First-principles data

- BaSi$_{2}$O$_{4}$(OH)$_{2}$·2H$_{2}$O(100) slab (P2$_{1}$/c), outermost layer H, subsurface a half layer of O$_{2}$H$_{2}$ and OH: r2SCAN surface formation energy 0.34 J/m^2
- Ti$_{2}$Ga on a ZnO(10$\bar{1}$0) substrate: r2SCAN with HSE06 band edges (remark: this method failed its lab check) Schottky barrier to the conduction band -0.26 eV, Schottky barrier to the valence band 2.76 eV
- Mo3CrC3 (P63/mmc): r2SCAN calculated density 8.31 g/cm³, ΔE vs. competing phases 314 meV atom⁻¹, E$_{coh}$ per atom 6.00 eV per atom, density of states at the Fermi energy 0.68 per eV per atom
- Bi4 Pb7 Se2 Te11 (P$\bar{3}$m1): r2SCAN+rVV10 bulk modulus K 37 GPa
- CH$_{6}$N$_{5}$NaO$_{3}$ (C2/c): r2SCAN+rVV10 shifted to the HSE06 gap real part of the refractive index for E ∥ c at 589 nm 1.43, n (E ∥ b, λ = 589 nm) 1.69, n(589 nm) for E ⊥ bc 1.73
- CaMgAg2Sb2 (Pm): r2SCAN atomic volume 24.6 Å³ per atom
- As2 Rb4 Zn1 (R$\bar{3}$m): r2SCAN directionally averaged lattice thermal conductivity κ$_{L}$ at 300 K 0.784 W m-1 K-1, in-plane (⊥ c) lattice thermal conductivity at 300 K 0.863 W m-1 K-1, c-axis phonon thermal conductivity κ$_{ph}$ at T = 300 K 0.627 W m-1 K-1, isotopically pure lattice thermal conductivity κ$_{pure}$ at 300 K, averaged over x, y and z 0.786 W m-1 K-1
- Al2 C1 Rh1 Ta3 (Fd$\bar{3}$m): r2SCAN λ at the reflectance dip 540 nm, dip reflectance 49 %
- C1 Co1 Y1 (P4/mmm): r2SCAN modulus of rigidity 73 GPa, E 186 GPa
- La3Al4Ge2 (C2/m): r2SCAN optical reflectivity R at 450 nm 45 %, optical reflectivity R at 550 nm 46 %, optical reflectivity R at 633 nm 52 %, optical reflectivity R at 650 nm 53 %
- MgCd4Se2Te3 (R3m), at 4 GPa: GW (G₀W₀@r2SCAN) calculated E$_{g}$ 1.49 eV
- Cr1 Ir2 Si1 (I4/mmm): r2SCAN calculated E$_{g}$ 0.00 eV
- FeB$_{4}$ on a 4H-SiC(000$\bar{1}$) substrate: r2SCAN with HSE06 band edges (remark: this method failed its lab check) Schottky barrier to the conduction band 1.01 eV, Schottky barrier to the valence band 2.12 eV
- Ce1 Cu2 Li2 S4 (C2/m): r2SCAN V$_{zz}$ at the Li nucleus 0.179 ×10²¹ V/m², asymmetry parameter of the electric field gradient at Li 0.21, absolute value of the nuclear quadrupole coupling constant of lithium 0.173 MHz, Li NQR frequency ν$_{NQR}$ (highest line) 0.087 MHz, V$_{zz}$ at the Cu nucleus 0.54 ×10²¹ V/m², asymmetry parameter of the electric field gradient at Cu 0.28
- Cu2 K2 S4 Th1 (C2/m), at 4.5 GPa: r2SCAN+D3(BJ) atomic volume 20.8 Å³ per atom
- Ag1 K2 Sb1 (Cmcm), electron carriers: HSE06 with spin–orbit coupling Seebeck coefficient at 600 K and a carrier concentration of 1e+18 cm⁻³ -497 μV K⁻¹, Seebeck coefficient at 600 K and a carrier concentration of 1e+19 cm⁻³ -302 μV K⁻¹, Seebeck coefficient at 600 K and a carrier concentration of 1e+20 cm⁻³ -133 μV K⁻¹, Seebeck coefficient at 600 K and a carrier concentration of 1e+21 cm⁻³ -77 μV K⁻¹
- mullite-type Bi$_{2}$Al$_{4}$O$_{9}$(100)/tetragonal Bi$_{2}$O$_{2}$Se(103) heterostructure: r2SCAN+rVV10 with HSE06 band edges valence band offset ΔE$_{v}$ (positive if lower in Bi$_{2}$O$_{2}$Se) -0.99 eV
- S4 Se4 Sn3 Ti1 (P2/m): r2SCAN+D3(BJ) atomic volume 23.8 Å³ per atom
- Al1 Au1 Cu1 Zn1 (F$\bar{4}$3m): PBEsol lowest zone-centre optic mode frequency (negative when imaginary) 100.1 1/cm
- Zr3Pt2Ga4 (C2/m): r2SCAN ε$_{2}$ at 0.5 eV excluding the intraband (Drude) term 37, ε$_{2}$ at 0.75 eV excluding the intraband (Drude) term 37, ε$_{2}$ at 1 eV excluding the intraband (Drude) term 36, ε$_{2}$ at 1.25 eV excluding the intraband (Drude) term 31, ε$_{2}$ at 1.5 eV excluding the intraband (Drude) term 30, ε$_{2}$ at 2 eV excluding the intraband (Drude) term 19
- Pt1 Ru1 Y4 (C2/c): r2SCAN real permittivity ε′ at 633 nm 0.52, ε″(633 nm) 15
- O4 W1 Zn2 (C2/c), Al substitutional on Zn: r2SCAN with HSE06 band edges (+/0) CTL above the VBM 1.28 eV, (+/0) CTL below the CBM 0.59 eV
- Cr1 Cs1 F6 K2 (P2$_{1}$/c): r2SCAN+U average volume of cesium atoms by Bader partitioning 35.6 Å3, average volume of potassium atoms by Bader partitioning 19.6 Å3, average volume of chromium atoms by Bader partitioning 7.5 Å3, average volume of fluorine atoms by Bader partitioning 16.2 Å3
- Gd2 Ge2 O7 (P4$_{1}$2$_{1}$2), at 600 K: r2SCAN third-order anharmonic force in classically sampled thermal configurations as a percent of the harmonic force 21, four-phonon scattering as a percentage of all scattering of heat-carrying phonons 18, coherence contribution to lattice thermal conductivity in percent 34
- Ga3 Mg3 Zn2 (Cmcm): r2SCAN net magnetization 0.00 μ_B/atom
- Sr2Rh4ZnAs3 (P-4m2): r2SCAN plasma frequency ω$_{p}$ 3.56 eV, root mean square (RMS) electron velocity on the Fermi surface 4.16 ×10⁵ m/s, interconnect figure of merit ρλ 17.9 ×10⁻¹⁶ Ω m², minimum unscreened plasma frequency 3.37 eV, maximum plasma energy ħω_p 3.66 eV, best-axis ρλ 17.2 ×10⁻¹⁶ Ω m²
- Tl4UTe5 (I4/m): HSE06 calculated E$_{g}$ 0.00 eV
- Ga1 In6 Mg1 (P4/mmm): r2SCAN optical reflectivity R at 450 nm 91 %, optical reflectivity R at 550 nm 90 %, optical reflectivity R at 633 nm 90 %, optical reflectivity R at 650 nm 90 %
- Ca1 In2 Te4 (I4/m): PET-OMAD-S (machine-learned potential) formation energy -0.58 eV per atom
- ScZrNiRu (Pmmm): r2SCAN CIE L* 73, a* (CIELAB colour) 3, b* coordinate in CIELAB colour space -1, C*$_{ab}$ 3
- Ba1 Br4 Ca1 (P2/c): r2SCAN with spin–orbit coupling spin-orbit-induced spin splitting in the valence band 0.00 meV, valence-band spin-splitting constant 0.00 eV Å, conduction band spin-splitting energy 0.00 meV, spin-splitting strength α in the conduction band 0.00 eV Å
- Ga1 Mg2 (P$\bar{6}$2m): TM DOS near E$_{F}$ (about ±0.2 eV) 0.301 states/eV per atom